* Cd2OTe [I-42d]: PET-OMat-S (machine-learned potential) unit cell volume 396.6 Å³, number of atoms in the cell 16, volume per atom 24.79 Å³
* MgFeAl9 [P63/mmc]: r2SCAN volume of the unit cell 377.5 Å³, number of atoms in the cell 22
* BaSrC2O6 [Pm]: MACE-MPA-0 (machine-learned potential) unit cell volume (10 atoms) 152.6 Å³
* Y2SiAlC [P4/mmm]: HSE06 unit cell volume 93.96 Å³, number of formula units Z 1
* Th4Re3Tc3Al2 [P-6m2]: r2SCAN cell volume V (12 atoms) 235.7 Å³
* IBrCl [P21/c]: rev-vdW-DF2 volume of the conventional unit cell 387.6 Å³, number of atoms in the cell 12, volume per atom 32.30 Å³
* Cu2ZnTiS4 [I-42m]: PET-OMAD-S (machine-learned potential) unit cell volume (16 atoms) 293.4 Å³
* In4PAsSb2 [Ama2]: LDA unit cell volume 951.0 Å³, number of formula units Z 4
* Ca3MoO6 [P21/c]: r2SCAN unit cell volume (20 atoms) 255.6 Å³, volume per atom 12.78 Å³
* AlB2-type HfB2: PBEsol unit-cell volume 29.19 Å³, number of atoms in the cell 3
* GdMgFe2O6 [P1]: r2SCAN+U volume of the conventional unit cell (Z = 2) 212.6 Å³
* MgPt2 [P-3m1]: r2SCAN+rVV10 unit-cell volume (Z = 1) 45.66 Å³
* cubic perovskite SrNbO3: r2SCAN volume of the unit cell 67.43 Å³, number of formula units Z 1
* LaNdAl2O2Se4 [Cm]: MACE-MPA-0 (machine-learned potential) volume of the conventional unit cell (Z = 2) 379.1 Å³
* Hf5Zr4C [P-3m1]: r2SCAN conventional cell volume 210.9 Å³, number of atoms in the cell 10
* Hf2AlB6 [P6/mmm]: HSE06 volume of the conventional unit cell 84.70 Å³, number of atoms in the cell 9
* Heusler Pd2ZrAl [Fm-3m]: r2SCAN conventional cell volume 265.0 Å³, number of atoms in the cell 16
* LaSeO3H [P21/m]: PBEsol unit cell volume 222.6 Å³, number of atoms in the cell 12
* CaYNO [P4/mmm]: r2SCAN cell volume 57.28 Å³, number of atoms in the cell 4
* Pt2Cu3 [I4/mmm]: EAM (force field) unit cell volume (10 atoms) 129.2 Å³, volume per atom 12.92 Å³
* CsTiTeSe [Pmm2]: LDA unit cell volume (4 atoms) 150.0 Å³
* AlGa3N4 [P-6m2]: PBE+D3(BJ) unit-cell volume 122.3 Å³, number of formula units Z 1, volume per atom 15.29 Å³
* SnSi5 [P3m1]: LDA cell volume 258.1 Å³, number of atoms in the cell 12, volume per atom 21.51 Å³
* RbTiCl3 [R-3c]: r2SCAN+U+rVV10 volume of the unit cell (hexagonal axes, 30 atoms) 779.1 Å³